DFT results

1. LuAlBr4Cl2 (C2): rVV10 cell volume V (Z = 2) 456.9 Å³
2. HgMnTe3O12 (R-3): r2SCAN+U cell volume V (hexagonal axes, 51 atoms) 604.4 Å³